When rhombohedral barium cyanamide(10-10) (N-terminated, with Ba beneath) is calculated with r2SCAN meta-GGA, the surface formation energy is 0.25 J m⁻².

We ran r2SCAN meta-GGA on Sr2In2Si2PN5 (P1) and found that its electron effective mass is 0.32 m_0.

When Fe3Rh4Si (I4/mmm) is calculated with r2SCAN meta-GGA, the log-log slope of magnetic moment versus volume is 0.32 and the bulk modulus (K) is 220 GPa.

We ran r2SCAN+U on FeGeF6 (P-1) and found that its incompressibility is 31 GPa.

We ran r2SCAN+U on KGaUCl6 (P-31c) and found that its U local moment is 1.89 μB.

When CsRb2MoF6 (P21/c) is calculated with r2SCAN+U, the electric field gradient (EFG) V_zz at cesium nuclei is -8.04 ×10²¹ V/m², the η of the EFG at Cs is 0.40, the magnitude of the Cs quadrupole coupling constant is 0.667 MHz, the highest NQR transition frequency for Cs is 0.140 MHz, the electric field gradient (EFG) V_zz at rubidium nuclei is 3.47 ×10²¹ V/m² and the η of the EFG at Rb is 0.94.

We ran r2SCAN meta-GGA on CsGaP (Immm) and found that its magnetic moment is 0.00 μ_B/atom.

We ran DFT (PBEsol) on Cu(Si) (next to 8 Mo and 2 Si) in pentamolybdenum trisilicide (C2/c) (1 in 12) and found that its substitutional energy is 1.20 eV.

When HfPS (Immm) is calculated with r2SCAN meta-GGA, the N(E_F) with SOC is 0.14 per eV per atom and the binding energy per atom relative to free atoms (SOC included) is 5.54 eV/atom.

We ran HSE06 hybrid DFT on brown phase BaNd2CuO5 (remark: 4f levels left out) and found that its calculated energy gap is 3.59 eV.

When La6CuIn5 (Cmmm) is calculated with r2SCAN meta-GGA, the La 5d PDOS at E_F (states/eV/La atom) is 1.14, the La 4f PDOS at E_F (states/eV/La atom) is 0.081, the Cu 3d PDOS at E_F (states/eV/Cu atom) is 0.25, the In 5s PDOS at E_F (states/eV/In atom) is 0.029 and the In 5p PDOS at E_F (states/eV/In atom) is 0.41.

We ran rVV10 on Hg(Al) in TiNb2Ru4Al (R-3m) (1 in 4) (remark: doubtful: it includes the strain energy of another functional's geometry) and found that its substitutional energy is 2.62 eV.